Calculated properties

r²SCAN+rVV10 gives RbNp2SbS8 (Cm) a magnetic moment per formula unit of 6.0 μB.